Calculated properties

Ba1 P3 (C2/m, #12), oxygen atom occupying a phosphorus lattice site (O(P)), 8j site at (0.08, 0.27, 0.71), most favorable growth conditions for the defect
functional: r2SCAN+rVV10 with HSE06 band edges
remark: further charges may be stable
defect formation energy with EF halfway between the VBM and CBM: 2.38 eV

Mg1 N2 Zr1 (R-3m, #166), vacancy on the magnesium sublattice (V(Mg)), growth conditions most conducive to defect formation
functional: r2SCAN with HSE06 band edges
remark: further charges may be stable
defect formation energy with EF halfway between the VBM and CBM: 3.80 eV

K2 S2 Se1 Th1 (C2/m, #12), yttrium atom occupying a thorium lattice site (Y(Th)), growth conditions most conducive to defect formation
functional: r2SCAN+rVV10 with HSE06 band edges
defect formation energy with EF halfway between the VBM and CBM: 0.16 eV

4H-SiC, germanium atom occupying a carbon lattice site (Ge(C)), 2b site at fractional coordinates 1/3, 2/3, 0.44, optimal growth conditions for forming this defect
functional: r2SCAN with HSE06 band edges
remark: further charges may be stable
defect formation energy with EF halfway between the VBM and CBM: 4.23 eV

orthorhombic Ca2Si (Pnma, #62), vacancy on the silicon sublattice (V(Si)), growth conditions most conducive to defect formation
functional: r2SCAN with HSE06 band edges
remark: further charges may be stable
defect formation energy with EF halfway between the VBM and CBM: 0.60 eV

AgZn2GaO4 (I-42m), O vacancy, in equilibrium with the phases into which the crystal would decompose
functional: r2SCAN with HSE06 band edges
remark: further charges may be stable
defect formation energy with EF halfway between the VBM and CBM: 2.36 eV

Al4C2SeS (I-4), S on Se's site, in the growth that favours it most
functional: r2SCAN with HSE06 band edges
defect formation energy with EF halfway between the VBM and CBM: 0.01 eV

Ca3AsCl3 (Pm-3m), O on Cl's site, in the growth that favours it most
functional: r2SCAN+rVV10 with HSE06 band edges
remark: further charges may be stable
defect formation energy with EF halfway between the VBM and CBM: 1.52 eV

Ti2Ir2BiAs (Pm), Ti vacancy, site 1b at 0.61 0.5 0.88, in the growth that favours it most
functional: r2SCAN with HSE06 band edges
remark: further charges may be stable
defect formation energy with EF halfway between the VBM and CBM: 1.86 eV

As2 Ru3 Ti2 (R3m, #160), tellurium atom occupying an arsenic lattice site (Te(As)), 3a site, fractional coordinates 0, 0, 0.74, growth limit where the defect forms most readily
functional: r2SCAN with HSE06 band edges
remark: further charges may be stable
defect formation energy with EF halfway between the VBM and CBM: 0.90 eV

Cd1 Cl1 S2 Sb1 (Pnma, #62), lithium atom occupying a cadmium lattice site (Li(Cd)), growth conditions most conducive to defect formation
functional: r2SCAN with HSE06 band edges
defect formation energy with EF halfway between the VBM and CBM: 0.15 eV

alpha-Ge3N4, germanium self-interstitial (Ge(i)), host decomposition products as atomic reservoirs
functional: r2SCAN with HSE06 band edges
defect formation energy with EF halfway between the VBM and CBM: 2.18 eV